DFT results

At the HSE06 hybrid DFT level, rhombohedral ordered In0.5Ga0.5S in R3m, rhombohedral shows a net magnetic moment of 0.00 μB per atom.
According to TM, a (100)-oriented tetragonal potassium manganese iodide K2MnI5 surface in I4mm, tetragonal (8.3 Å thick film) has a net magnetic moment of 0.50 μB per atom.
According to r2SCAN meta-GGA, rhombohedral intermetallic Sc2CrRe3 in R-3m, rhombohedral has a net magnetic moment of 0.00 μB per atom.
At the r2SCAN meta-GGA level, orthorhombic Ba6Ti5S15F in C222_1, orthorhombic shows a net magnetic moment of 0.00 μB per atom.
At the r2SCAN meta-GGA level, Sr2FeGeN in P21/m shows a net magnetic moment of 0.00 μB per atom.
At the r2SCAN+rVV10 level, monoclinic (OF2)(PF5) in Pm, monoclinic shows a net magnetic moment of 0.00 μB per atom.
According to r2SCAN meta-GGA, triclinic BaSrAsF in P-1, triclinic has a net magnetic moment of 0.00 μB per atom.
At the HSE06 hybrid DFT level, cubic copper vanadium sulfide Cu3VS4 in P-43m, cubic shows a net magnetic moment of 0.00 μB per atom.